Na2Mg2SbP (space group P4mm) was studied in r2SCAN shifted to the HSE06 gap, where its refractive index at 589 nm (across c) equals 3.10 and its refractive index at 589 nm (along c) equals 3.21. Within r2SCAN+rVV10 shifted to the HSE06 gap, Hg2GeS (space group R3m, #160) is found to have a refractive index at 589 nm (across c) of 4.49 and a refractive index at 589 nm (along c) of 4.73. Within r2SCAN+rVV10 shifted to the HSE06 gap, C13H10BrF3N2O2 (space group P-1, #2) is found to have a refractive index at 589 nm (at 35° from b) of 1.51, a refractive index at 589 nm (at 48° from c) of 1.85 and a refractive index at 589 nm (at 42° from a) of 2.14. CeC2O6 (space group I-42d, #122) was studied in r2SCAN shifted to the HSE06 gap, where its refractive index at 589 nm (across c) equals 2.49 and its refractive index at 589 nm (along c) equals 2.50. Within r2SCAN shifted to the HSE06 gap, OsNa2F6 (space group P-31m, #162) is found to have a refractive index at 589 nm (across c) of 1.54 and a refractive index at 589 nm (along c) of 1.52. Within r2SCAN+rVV10 shifted to the HSE06 gap, CdTl2Cl4 (space group Pbam, #55) is found to have a refractive index at 589 nm (along a) of 2.11, a refractive index at 589 nm (along b) of 2.07 and a refractive index at 589 nm (along c) of 2.08. GeSb (space group C2/m, #12) was studied in r2SCAN+rVV10 shifted to the HSE06 gap, where its refractive index at 589 nm (at 30° from c) equals 4.85, its refractive index at 589 nm (along b) equals 4.95 and its refractive index at 589 nm (at 40° from a) equals 5.02. NaRb2AsO4 (space group P21/m, #11) was studied in r2SCAN shifted to the HSE06 gap, where its refractive index at 589 nm (along b) equals 1.62, its refractive index at 589 nm (at 18° from a) equals 1.63 and its refractive index at 589 nm (at 16° from c) equals 1.63. PdGeF6 (space group P-31c, #163) was studied in r2SCAN shifted to the HSE06 gap, where its refractive index at 589 nm (across c) equals 1.58 and its refractive index at 589 nm (along c) equals 1.60. Within r2SCAN+rVV10 shifted to the HSE06 gap, AlGaAg2Te4 (space group I-4, #82) is found to have a refractive index at 589 nm (across c) of 3.42 and a refractive index at 589 nm (along c) of 3.39. Within r2SCAN+rVV10 shifted to the HSE06 gap, CaCsIBr2 (space group I4/mcm, #140) is found to have a refractive index at 589 nm (across c) of 1.82 and a refractive index at 589 nm (along c) of 1.85. KBiC2O6 (space group C2/c, #15) was studied in r2SCAN shifted to the HSE06 gap + spin-orbit coupling, where its refractive index at 589 nm (at 20° from c) equals 1.74, its refractive index at 589 nm (along b) equals 1.88 and its refractive index at 589 nm (at 44° from a) equals 1.88.